Simulation summary

Calculations on boron monoselenide (BSe) (P-3m1, #164) with DFT (LDA) yield a unit-cell volume (4 atoms) of 64.17 Å³. Calculations on Cr<sub>3</sub>FeRh<sub>6</sub> (P2<sub>1</sub>/m, #11) with DFT-r2SCAN yield a unit-cell volume of 269.2 Å³ and a number of formula units Z of 2. Calculations on AgBiO2 (P4mm) with DFT-PBE yield a unit-cell volume (4 atoms) of 66.14 Å³. With BEEF-vdW, we obtain for Au<sub>3</sub>Y (Pmmn, #59) a unit-cell volume of 167.0 Å³ and a number of atoms in the cell of 8.